First-principles data

PbSn$_3$Te$_4$ (space group No. 65) / r²SCAN+rVV10 / elastic stiffness constant C$_{11}$: 85.3 GPa / elastic stiffness constant C$_{12}$: 2.5 GPa / elastic stiffness constant C$_{13}$: 49.6 GPa / elastic stiffness constant C$_{22}$: 132 GPa / elastic stiffness constant C$_{23}$: 2.4 GPa / elastic stiffness constant C$_{33}$: 84.8 GPa
SrCa8As6 (space group R-3) / r²SCAN+rVV10 / elastic stiffness constant C$_{15}$: 8.0 GPa
Sr$_2$Pd$_2$Au (space group No. 71) / DFT (r2SCAN) / elastic stiffness constant C$_{11}$: 117 GPa / elastic stiffness constant C$_{12}$: 72.7 GPa / elastic stiffness constant C$_{13}$: 32.7 GPa / elastic stiffness constant C$_{22}$: 102 GPa / elastic stiffness constant C$_{23}$: 40.6 GPa / elastic stiffness constant C$_{33}$: 96.0 GPa
C15 HoAl$_2$ / DFT (r2SCAN) / elastic stiffness constant C$_{11}$: 194 GPa / elastic stiffness constant C$_{12}$: 35.6 GPa / elastic stiffness constant C$_{44}$: 62.6 GPa
La$_8$PtGe$_5$ (space group No. 82) / DFT (r2SCAN) / elastic stiffness constant C$_{16}$: 2.9 GPa
Tl$_2$BaTe$_2$ (space group No. 166) / r²SCAN+rVV10 / elastic stiffness constant C$_{11}$: 48.2 GPa / elastic stiffness constant C$_{12}$: 15.0 GPa / elastic stiffness constant C$_{13}$: 19.8 GPa / elastic stiffness constant C$_{33}$: 28.4 GPa / elastic stiffness constant C$_{44}$: 23.6 GPa / elastic stiffness constant C$_{14}$: -12.2 GPa
Ba$_2$CuSi$_3$ (space group No. 70) / DFT (r2SCAN) / elastic stiffness constant C$_{11}$: 132 GPa / elastic stiffness constant C$_{12}$: 26.6 GPa / elastic stiffness constant C$_{13}$: 26.7 GPa / elastic stiffness constant C$_{22}$: 131 GPa / elastic stiffness constant C$_{23}$: 27.3 GPa / elastic stiffness constant C$_{33}$: 105 GPa
Rb8ZrMo6O24 (space group C2/m) / DFT (r2SCAN) / elastic stiffness constant C$_{11}$: 46.8 GPa / elastic stiffness constant C$_{12}$: 14.7 GPa / elastic stiffness constant C$_{13}$: 23.3 GPa / elastic stiffness constant C$_{22}$: 49.0 GPa / elastic stiffness constant C$_{23}$: 17.5 GPa / elastic stiffness constant C$_{33}$: 48.1 GPa